Calculated properties

- Ag1 Ca1 Ga3 (Cmcm, orthorhombic): DFT (r2SCAN) average partial charge on calcium by Bader partitioning 1.42 e, average partial charge on silver by Bader partitioning -0.79 e, average partial charge on gallium by Bader partitioning -0.21 e
- Co9 Mn1 Ti2 (R3m, rhombohedral): DFT (r2SCAN) average partial charge on titanium by Bader partitioning 1.36 e, average partial charge on manganese by Bader partitioning 0.53 e, average partial charge on cobalt by Bader partitioning -0.36 e
- GeOSe (C2): r²SCAN+rVV10 average partial charge on germanium by Bader partitioning 1.78 e, average partial charge on oxygen by Bader partitioning -1.25 e, average partial charge on selenium by Bader partitioning -0.53 e
- Cr1 S6 U2 (P2₁/c, monoclinic): DFT (r2SCAN) average partial charge on chromium by Bader partitioning 1.36 e, average partial charge on uranium by Bader partitioning 2.16 e, average partial charge on sulfur by Bader partitioning -0.95 e
- Br10 Ce6 Co1 (P1̄, triclinic): r²SCAN+rVV10 average partial charge on cerium by Bader partitioning 1.56 e, average partial charge on cobalt by Bader partitioning -2.08 e, average partial charge on bromine by Bader partitioning -0.73 e
- Nb5 Pd4 Si4 (I4/m, tetragonal): DFT (r2SCAN) average partial charge on niobium by Bader partitioning 0.98 e, average partial charge on palladium by Bader partitioning -0.82 e, average partial charge on silicon by Bader partitioning -0.41 e
- Mg1 O3 Sn2 (Pnma, orthorhombic): DFT (r2SCAN) average partial charge on magnesium by Bader partitioning 1.75 e, average partial charge on tin by Bader partitioning 1.30 e, average partial charge on oxygen by Bader partitioning -1.45 e
- Ba1 Cu3 (Pmmn, orthorhombic): DFT (r2SCAN) average partial charge on barium by Bader partitioning 1.14 e, average partial charge on copper by Bader partitioning -0.38 e
- Nb3I7Cl (P3m1): r²SCAN+rVV10 average partial charge on niobium by Bader partitioning 1.28 e, average partial charge on iodine by Bader partitioning -0.45 e, average partial charge on chlorine by Bader partitioning -0.66 e
- Hf1 P2 S6 (P4₂/m, tetragonal): DFT (r2SCAN) average partial charge on hafnium by Bader partitioning 2.24 e, average partial charge on phosphorus by Bader partitioning 1.40 e, average partial charge on sulfur by Bader partitioning -0.84 e
- Ag5 Rh1 Sc6 (Cmmm, orthorhombic): DFT (r2SCAN) average partial charge on scandium by Bader partitioning 1.55 e, average partial charge on rhodium by Bader partitioning -2.12 e, average partial charge on silver by Bader partitioning -1.44 e
- C₁₁H₁₆ClN₅O₂ (Cc, monoclinic): r²SCAN+rVV10 average partial charge on carbon by Bader partitioning 0.74 e, average partial charge on hydrogen by Bader partitioning 0.05 e, average partial charge on oxygen by Bader partitioning -1.12 e, average partial charge on nitrogen by Bader partitioning -1.28 e, average partial charge on chlorine by Bader partitioning -0.23 e
- Co4 Hf3 Sc1 (Pmmm, orthorhombic): DFT (r2SCAN) average partial charge on scandium by Bader partitioning 1.48 e, average partial charge on hafnium by Bader partitioning 1.37 e, average partial charge on cobalt by Bader partitioning -1.39 e
- B1 F3 O1 Pb1 (P2₁/c, monoclinic): r²SCAN+rVV10 average partial charge on lead by Bader partitioning 1.63 e, average partial charge on boron by Bader partitioning 2.48 e, average partial charge on oxygen by Bader partitioning -1.61 e, average partial charge on fluorine by Bader partitioning -0.83 e
- As1 P1 Sb2 Th4 (P2/m, monoclinic): r²SCAN+rVV10 average partial charge on thorium by Bader partitioning 1.76 e, average partial charge on antimony by Bader partitioning -1.59 e, average partial charge on arsenic by Bader partitioning -1.85 e, average partial charge on phosphorus by Bader partitioning -2.01 e
- B6 Hf1 Zr2 (P6/mmm, hexagonal): DFT (r2SCAN) average partial charge on hafnium by Bader partitioning 1.68 e, average partial charge on zirconium by Bader partitioning 1.64 e, average partial charge on boron by Bader partitioning -0.83 e